Calculated properties

We ran r²SCAN on La4AuGe3 (Pmm2) and found that its lanthanum 5d density of states at the Fermi energy per eV per lanthanum atom is 0.64, its lanthanum 4f density of states at the Fermi energy per eV per lanthanum atom is 0.064, its gold 5d density of states at the Fermi energy per eV per gold atom is 0.062, its germanium 4s density of states at the Fermi energy per eV per germanium atom is 0.022 and its germanium 4p density of states at the Fermi energy per eV per germanium atom is 0.25.
When orthorhombic Ca3Au4Ga4 (Immm, no. 71) is calculated with r²SCAN, the calcium 3d density of states at the Fermi energy per eV per calcium atom is 0.35, the gold 5d density of states at the Fermi energy per eV per gold atom is 0.064, the gallium 4s density of states at the Fermi energy per eV per gallium atom is 0.067 and the gallium 4p density of states at the Fermi energy per eV per gallium atom is 0.37.
When tetragonal Rh2NbIn (P4/mmm, no. 123) is calculated with r²SCAN, the rhodium 4d density of states at the Fermi energy per eV per rhodium atom is 0.45, the niobium 4d density of states at the Fermi energy per eV per niobium atom is 1.11, the indium 5s density of states at the Fermi energy per eV per indium atom is 0.025 and the indium 5p density of states at the Fermi energy per eV per indium atom is 0.12.
We ran r²SCAN on tetragonal MgNiSi (I4/mmm, no. 139) and found that its nickel 3d density of states at the Fermi energy per eV per nickel atom is 0.68 and its silicon 3p density of states at the Fermi energy per eV per silicon atom is 0.61.
We ran r2SCAN+rVV10 on monoclinic Ba2LaIn2Sb4 (C2/m, no. 12) and found that its antimony 5p density of states at the Fermi energy per eV per antimony atom is 0.16.
We ran r²SCAN on trigonal ZrW3Fe8 (P3m1, no. 156) and found that its zirconium 4d density of states at the Fermi energy per eV per zirconium atom is 0.99, its tungsten 5d density of states at the Fermi energy per eV per tungsten atom is 1.29 and its iron 3d density of states at the Fermi energy per eV per iron atom is 0.58.
When orthorhombic TiAgIn (Cmcm, no. 63) is calculated with r²SCAN, the titanium 3d density of states at the Fermi energy per eV per titanium atom is 0.72, the silver 4d density of states at the Fermi energy per eV per silver atom is 0.044, the indium 5s density of states at the Fermi energy per eV per indium atom is 0.039 and the indium 5p density of states at the Fermi energy per eV per indium atom is 0.30.
When monoclinic Ca6As2N (P2_1/c, no. 14) is calculated with r2SCAN+rVV10, the calcium 3d density of states at the Fermi energy per eV per calcium atom is 0.058, the arsenic 4s density of states at the Fermi energy per eV per arsenic atom is 0.002, the arsenic 4p density of states at the Fermi energy per eV per arsenic atom is 0.021 and the nitrogen 2p density of states at the Fermi energy per eV per nitrogen atom is 0.010.
We ran r²SCAN on tetragonal Hf2CoZn (P4/mmm, no. 123) and found that its hafnium 5d density of states at the Fermi energy per eV per hafnium atom is 1.18, its cobalt 3d density of states at the Fermi energy per eV per cobalt atom is 0.41 and its zinc 3d density of states at the Fermi energy per eV per zinc atom is 0.021.
When tetragonal Hf2SiP3 (P-4m2, no. 115) is calculated with r²SCAN, the hafnium 5d density of states at the Fermi energy per eV per hafnium atom is 0.25, the silicon 3p density of states at the Fermi energy per eV per silicon atom is 0.16 and the phosphorus 3p density of states at the Fermi energy per eV per phosphorus atom is 0.22.
We ran r²SCAN on tetragonal Ca2Ni4IrSb3 (P-4m2, no. 115) and found that its calcium 3d density of states at the Fermi energy per eV per calcium atom is 0.29, its nickel 3d density of states at the Fermi energy per eV per nickel atom is 0.90, its iridium 5d density of states at the Fermi energy per eV per iridium atom is 1.50, its antimony 5s density of states at the Fermi energy per eV per antimony atom is 0.044 and its antimony 5p density of states at the Fermi energy per eV per antimony atom is 0.42.
When tetragonal Y2IrPt3Ga4 (P-4m2, no. 115) is calculated with r²SCAN, the yttrium 4d density of states at the Fermi energy per eV per yttrium atom is 0.85, the iridium 5d density of states at the Fermi energy per eV per iridium atom is 0.37, the platinum 5d density of states at the Fermi energy per eV per platinum atom is 0.28, the gallium 4s density of states at the Fermi energy per eV per gallium atom is 0.055 and the gallium 4p density of states at the Fermi energy per eV per gallium atom is 0.52.
When tetragonal Ti5IrZn2 (I4/mmm, no. 139) is calculated with r²SCAN, the titanium 3d density of states at the Fermi energy per eV per titanium atom is 0.82, the iridium 5d density of states at the Fermi energy per eV per iridium atom is 0.11 and the zinc 3d density of states at the Fermi energy per eV per zinc atom is 0.016.
When monoclinic La6As2TeS3 (C2/m, no. 12) is calculated with r2SCAN+rVV10, the lanthanum 5d density of states at the Fermi energy per eV per lanthanum atom is 0.59, the lanthanum 4f density of states at the Fermi energy per eV per lanthanum atom is 0.13, the arsenic 4s density of states at the Fermi energy per eV per arsenic atom is 0.001, the arsenic 4p density of states at the Fermi energy per eV per arsenic atom is 0.090, the tellurium 5s density of states at the Fermi energy per eV per tellurium atom is 0.002 and the tellurium 5p density of states at the Fermi energy per eV per tellurium atom is 0.063.
When tetragonal Mn2Fe4GeSi (P-4m2, no. 115) is calculated with r²SCAN, the manganese 3d density of states at the Fermi energy per eV per manganese atom is 0.78, the iron 3d density of states at the Fermi energy per eV per iron atom is 0.54, the germanium 4s density of states at the Fermi energy per eV per germanium atom is 0.039, the germanium 4p density of states at the Fermi energy per eV per germanium atom is 0.26 and the silicon 3p density of states at the Fermi energy per eV per silicon atom is 0.25.
We ran r²SCAN on orthorhombic Ir6ZnGa5 (Cmmm, no. 65) and found that its iridium 5d density of states at the Fermi energy per eV per iridium atom is 0.18, its zinc 3d density of states at the Fermi energy per eV per zinc atom is 0.007, its gallium 4s density of states at the Fermi energy per eV per gallium atom is 0.032 and its gallium 4p density of states at the Fermi energy per eV per gallium atom is 0.051.
When Nd2Te5 (Cmcm) is calculated with r2SCAN+rVV10, the neodymium 5d density of states at the Fermi energy per eV per neodymium atom is 0.048, the tellurium 5s density of states at the Fermi energy per eV per tellurium atom is 0.013 and the tellurium 5p density of states at the Fermi energy per eV per tellurium atom is 0.19.
When YAg2Ga2 (P4/nmm) is calculated with r²SCAN, the yttrium 4d density of states at the Fermi energy per eV per yttrium atom is 0.89, the silver 4d density of states at the Fermi energy per eV per silver atom is 0.082, the gallium 4s density of states at the Fermi energy per eV per gallium atom is 0.038 and the gallium 4p density of states at the Fermi energy per eV per gallium atom is 0.51.
When Sr2Au3Al4Ge (P-4m2) is calculated with r²SCAN, the strontium 4d density of states at the Fermi energy per eV per strontium atom is 0.49, the gold 5d density of states at the Fermi energy per eV per gold atom is 0.083, the aluminum 3p density of states at the Fermi energy per eV per aluminum atom is 0.43, the germanium 4s density of states at the Fermi energy per eV per germanium atom is 0.071 and the germanium 4p density of states at the Fermi energy per eV per germanium atom is 0.29.
When HfTaSb (I4/mmm) is calculated with r²SCAN, the hafnium 5d density of states at the Fermi energy per eV per hafnium atom is 0.58, the tantalum 5d density of states at the Fermi energy per eV per tantalum atom is 0.45, the antimony 5s density of states at the Fermi energy per eV per antimony atom is 0.010 and the antimony 5p density of states at the Fermi energy per eV per antimony atom is 0.076.
We ran r²SCAN on rhombohedral Sc4Ni2RhGa (R-3m, no. 166) and found that its scandium 3d density of states at the Fermi energy per eV per scandium atom is 0.33, its nickel 3d density of states at the Fermi energy per eV per nickel atom is 0.42, its rhodium 4d density of states at the Fermi energy per eV per rhodium atom is 0.20, its gallium 4s density of states at the Fermi energy per eV per gallium atom is 0.011 and its gallium 4p density of states at the Fermi energy per eV per gallium atom is 0.39.
When orthorhombic LaSn2Bi3 (Pmc2_1, no. 26) is calculated with r2SCAN+rVV10, the lanthanum 5d density of states at the Fermi energy per eV per lanthanum atom is 0.19, the lanthanum 4f density of states at the Fermi energy per eV per lanthanum atom is 0.053, the tin 5s density of states at the Fermi energy per eV per tin atom is 0.054, the tin 5p density of states at the Fermi energy per eV per tin atom is 0.11, the bismuth 6s density of states at the Fermi energy per eV per bismuth atom is 0.011 and the bismuth 6p density of states at the Fermi energy per eV per bismuth atom is 0.24.
We ran r²SCAN on tetragonal LaNiIrSnP (P4/nmm, no. 129) and found that its lanthanum 5d density of states at the Fermi energy per eV per lanthanum atom is 0.68, its lanthanum 4f density of states at the Fermi energy per eV per lanthanum atom is 0.085, its nickel 3d density of states at the Fermi energy per eV per nickel atom is 0.65, its iridium 5d density of states at the Fermi energy per eV per iridium atom is 0.47, its tin 5s density of states at the Fermi energy per eV per tin atom is 0.021 and its tin 5p density of states at the Fermi energy per eV per tin atom is 0.29.
We ran r²SCAN on tetragonal YB2C (P4_2/mbc, no. 135) and found that its yttrium 4d density of states at the Fermi energy per eV per yttrium atom is 0.24, its boron 2p density of states at the Fermi energy per eV per boron atom is 0.069 and its carbon 2p density of states at the Fermi energy per eV per carbon atom is 0.071.